Calculated properties

| Crystal | Space group | Theory | Result |
|---|---|---|---|
| Ag2InF6 | P42/mnm | r2SCAN meta-GGA | number of 2p electrons per fluorine atom in filled states 5.6; band center ε_2p − EF of occupied F states -3.96 eV |
| Li4PtGeO6 | C2 | r2SCAN meta-GGA | number of 2p electrons per oxygen atom in filled states 5.1; occupied O 2p band centre relative to the VBM -3.24 eV |
| ordered InSb0.125As0.875 | F-43m | r2SCAN+rVV10 | number of 5s electrons per indium atom in filled states 1.1; band center ε_5s − EF of occupied In states -5.92 eV; number of 5p electrons per indium atom in filled states 1.7; number of 5s electrons per antimony atom in filled states 1.4; band center ε_5s − EF of occupied Sb states -9.07 eV; number of 5p electrons per antimony atom in filled states 3.6 |
| C18H16CdN14O2 | P-1 | r2SCAN+rVV10 | number of 2p electrons per nitrogen atom in filled states 3.3; occupied N 2p band centre relative to the VBM -4.22 eV; number of 1s electrons per hydrogen atom in filled states 0.6; occupied H 1s band centre relative to the VBM -6.36 eV |
| Rb2P2S6 | Immm | r2SCAN+rVV10 | number of 4p electrons per rubidium atom in filled states 6.0; occupied Rb 4p band centre relative to the VBM -9.94 eV; number of 3p electrons per phosphorus atom in filled states 2.8; number of 3p electrons per sulfur atom in filled states 4.6; occupied S 3p band centre relative to the VBM -2.22 eV |
| AsTe | I4/mmm | r2SCAN+rVV10 | number of 4s electrons per arsenic atom in filled states 1.9; band center ε_4s − EF of occupied As states -10.91 eV; number of 4p electrons per arsenic atom in filled states 3.2; band center ε_4p − EF of occupied As states -3.67 eV; number of 5s electrons per tellurium atom in filled states 1.9; band center ε_5s − EF of occupied Te states -11.67 eV |
| Pd12GaSb3 | P4/mmm | r2SCAN meta-GGA | number of 5s electrons per antimony atom in filled states 1.6; band center ε_5s − EF of occupied Sb states -10.14 eV; number of 5p electrons per antimony atom in filled states 3.0; band center ε_5p − EF of occupied Sb states -5.14 eV |
| Sc3Ni3Ga | Cmcm | r2SCAN meta-GGA | number of 4p electrons per gallium atom in filled states 2.8; band center ε_4p − EF of occupied Ga states -3.08 eV |
| half-Heusler LaPtBi | - | r2SCAN+rVV10 | number of 5d electrons per lanthanum atom in filled states 2.2; band center ε_5d − EF of occupied La states -2.57 eV; number of 4f electrons per lanthanum atom in filled states 0.2; band center ε_4f − EF of occupied La states -2.45 eV; number of 5d electrons per platinum atom in filled states 9.0; band center ε_5d − EF of occupied Pt states -3.22 eV |
| BiInO3 | R-3 | r2SCAN meta-GGA | number of 5p electrons per indium atom in filled states 0.7; occupied In 5p band centre relative to the VBM -3.53 eV; number of 2p electrons per oxygen atom in filled states 5.0; occupied O 2p band centre relative to the VBM -2.65 eV |
| Mg2VCl6 | C2/m | r2SCAN+U+rVV10 | number of 3d electrons per vanadium atom in filled states 3.6; occupied V 3d band centre relative to the VBM -0.82 eV; number of 3p electrons per chlorine atom in filled states 5.7; occupied Cl 3p band centre relative to the VBM -3.70 eV |
| CaAg2Ga4 | C2/m | r2SCAN meta-GGA | number of 4d electrons per silver atom in filled states 9.8; band center ε_4d − EF of occupied Ag states -5.30 eV; number of 4s electrons per gallium atom in filled states 1.2; band center ε_4s − EF of occupied Ga states -6.44 eV; number of 4p electrons per gallium atom in filled states 2.4; band center ε_4p − EF of occupied Ga states -3.28 eV |
| Bi2CuSnS5 | Cmc21 | r2SCAN meta-GGA | number of 6s electrons per bismuth atom in filled states 1.9; band center ε_6s − EF of occupied Bi states -11.13 eV; number of 6p electrons per bismuth atom in filled states 2.2; number of 3d electrons per copper atom in filled states 9.7; band center ε_3d − EF of occupied Cu states -2.17 eV; number of 5s electrons per tin atom in filled states 1.6 |
| KGaF4 | Cmcm | r2SCAN meta-GGA | number of 2p electrons per fluorine atom in filled states 5.7; occupied F 2p band centre relative to the VBM -1.28 eV |
| HfTe4Cl6 | P-1 | r2SCAN+rVV10 | number of 5d electrons per hafnium atom in filled states 2.4; number of 5s electrons per tellurium atom in filled states 1.9; occupied Te 5s band centre relative to the VBM -10.52 eV; number of 5p electrons per tellurium atom in filled states 3.7; occupied Te 5p band centre relative to the VBM -2.27 eV; number of 3p electrons per chlorine atom in filled states 5.5 |
| LaEu2Pt3Pb3 | Amm2 | r2SCAN meta-GGA | number of 5d electrons per lanthanum atom in filled states 2.1; band center ε_5d − EF of occupied La states -2.67 eV; number of 4f electrons per lanthanum atom in filled states 0.2; band center ε_4f − EF of occupied La states -1.99 eV; number of 5d electrons per europium atom in filled states 1.7; band center ε_5d − EF of occupied Eu states -3.02 eV |
| LaCu3Al5 | Cmcm | r2SCAN meta-GGA | number of 3p electrons per aluminum atom in filled states 2.4; band center ε_3p − EF of occupied Al states -3.68 eV |
| Pd8ZnAs2 | Cm | r2SCAN meta-GGA | number of 4p electrons per arsenic atom in filled states 3.4; band center ε_4p − EF of occupied As states -4.92 eV |
| K4NaAuP2 | P63/mmc | r2SCAN+rVV10 | number of 3p electrons per potassium atom in filled states 6.0; occupied K 3p band centre relative to the VBM -14.76 eV; number of 5d electrons per gold atom in filled states 9.7; occupied Au 5d band centre relative to the VBM -4.22 eV; number of 3p electrons per phosphorus atom in filled states 4.6; occupied P 3p band centre relative to the VBM -1.20 eV |
| ScTi2ZnN | P4/mmm | r2SCAN meta-GGA | number of 2p electrons per nitrogen atom in filled states 4.2; band center ε_2p − EF of occupied N states -5.14 eV |
| PtCd2Ga | P63/mmc | r2SCAN meta-GGA | number of 4p electrons per gallium atom in filled states 2.8; band center ε_4p − EF of occupied Ga states -3.55 eV |
| Ca6Pd3Au | P21/m | r2SCAN meta-GGA | number of 4d electrons per palladium atom in filled states 9.7; band center ε_4d − EF of occupied Pd states -2.86 eV; number of 5d electrons per gold atom in filled states 9.8; band center ε_5d − EF of occupied Au states -4.89 eV |
| CuNpO2(TeO3)2 | P-1 | r2SCAN+U+rVV10 | number of 5s electrons per tellurium atom in filled states 1.4; occupied Te 5s band centre relative to the VBM -7.94 eV; number of 5p electrons per tellurium atom in filled states 1.8; occupied Te 5p band centre relative to the VBM -4.27 eV; number of 2p electrons per oxygen atom in filled states 4.8; occupied O 2p band centre relative to the VBM -2.76 eV |
| CuNb13O33 | C2/m | r2SCAN meta-GGA | number of 3d electrons per copper atom in filled states 9.6; occupied Cu 3d band centre relative to the VBM -0.66 eV; number of 4d electrons per niobium atom in filled states 2.5; occupied Nb 4d band centre relative to the VBM -5.12 eV; number of 2p electrons per oxygen atom in filled states 4.8; occupied O 2p band centre relative to the VBM -3.88 eV |
| AcScMoO6 | P312 | r2SCAN meta-GGA | number of 3d electrons per scandium atom in filled states 1.2; occupied Sc 3d band centre relative to the VBM -2.43 eV; number of 6d electrons per actinium atom in filled states 0.9; occupied Ac 6d band centre relative to the VBM -2.60 eV; number of 5f electrons per actinium atom in filled states 0.4; occupied Ac 5f band centre relative to the VBM -1.88 eV |
| SnAs4S7 | P21/m | r2SCAN+rVV10 | number of 3p electrons per sulfur atom in filled states 4.4; occupied S 3p band centre relative to the VBM -3.65 eV |
| Zr3TiAl8 | R3m | r2SCAN meta-GGA | number of 4d electrons per zirconium atom in filled states 3.2; band center ε_4d − EF of occupied Zr states -1.80 eV; number of 3d electrons per titanium atom in filled states 2.9; band center ε_3d − EF of occupied Ti states -1.25 eV; number of 3p electrons per aluminum atom in filled states 2.3; band center ε_3p − EF of occupied Al states -3.83 eV |
| Li4Cr2Sn3V3O16 | P1 | r2SCAN+U | number of 3d electrons per chromium atom in filled states 4.0; occupied Cr 3d band centre relative to the VBM -2.80 eV; number of 5s electrons per tin atom in filled states 0.6; occupied Sn 5s band centre relative to the VBM -7.75 eV; number of 5p electrons per tin atom in filled states 0.9; occupied Sn 5p band centre relative to the VBM -5.50 eV |
| C7H5NO3S | P21/c | r2SCAN+rVV10 | number of 2p electrons per carbon atom in filled states 2.8; occupied C 2p band centre relative to the VBM -4.23 eV; number of 1s electrons per hydrogen atom in filled states 0.7; occupied H 1s band centre relative to the VBM -5.42 eV; number of 2p electrons per oxygen atom in filled states 4.7; occupied O 2p band centre relative to the VBM -2.98 eV |
| Ca2InBi6 | C2/m | r2SCAN+rVV10 | number of 5s electrons per indium atom in filled states 1.5; band center ε_5s − EF of occupied In states -5.00 eV; number of 5p electrons per indium atom in filled states 2.0; number of 6s electrons per bismuth atom in filled states 1.9; band center ε_6s − EF of occupied Bi states -10.69 eV; number of 6p electrons per bismuth atom in filled states 3.4 |
| YbAm2NbO6 | P21/c | r2SCAN meta-GGA | number of 5d electrons per ytterbium atom in filled states 1.0; occupied Yb 5d band centre relative to the VBM -5.51 eV; number of 4f electrons per ytterbium atom in filled states 13.4; occupied Yb 4f band centre relative to the VBM -1.13 eV; number of 6d electrons per americium atom in filled states 1.0; occupied Am 6d band centre relative to the VBM -5.42 eV |
| Ni3Sb | Pmmn | r2SCAN meta-GGA | number of 3d electrons per nickel atom in filled states 9.0; band center ε_3d − EF of occupied Ni states -1.91 eV; number of 5s electrons per antimony atom in filled states 1.6; band center ε_5s − EF of occupied Sb states -11.20 eV; number of 5p electrons per antimony atom in filled states 3.7; band center ε_5p − EF of occupied Sb states -5.33 eV |